compound & symmetry & case & method & mean IS (vs. CaSnO$_3$ or SnO$_2$) [mm/s] \\
\hline
La$_2$Ir$_3$Sn$_5$ & Cmc2$_1$, No. 36 & 119Sn Mössbauer spectrum & DFT-r2SCAN & 1.82 \\
Sr$_2$MgNi$_4$Sn$_3$ & P$\bar{4}$m2, No. 115 & 119Sn Mössbauer spectrum & DFT-r2SCAN & 1.75 \\
Sr2Pt4Sn3Sb & P-4m2 & 119Sn Mössbauer spectrum & DFT-r2SCAN & 1.74 \\
MgNi$_6$Sn$_6$ & P6/mmm, No. 191 & 119Sn Mössbauer spectrum & DFT-r2SCAN & 1.75 \\
LaAu$_2$Sn$_2$ & P2$_1$/m, No. 11 & 119Sn Mössbauer spectrum & DFT-r2SCAN & 1.92 \\